DFT results

La6FeGe2S14 (space group P3) | r2SCAN | u_rms of S along c at 298 K: 0.096 angstrom | √⟨u_⊥c²⟩ of S at 298 K: 0.098 angstrom
HgZnS2 (space group Pna21) | r2SCAN | Hg a-axis RMS displacement at 298 K: 0.157 angstrom | square root of the b-axis mean-square displacement of Hg at 298 K: 0.153 angstrom | u_rms of Hg along c at 298 K: 0.155 angstrom | Zn a-axis RMS displacement at 298 K: 0.117 angstrom | square root of the b-axis mean-square displacement of Zn at 298 K: 0.116 angstrom | u_rms of Zn along c at 298 K: 0.118 angstrom